Calculated properties

[r2SCAN] CuAuSe2S2 (space group P21/m, No. 11): r2SCAN gap without SOC = 0.21 eV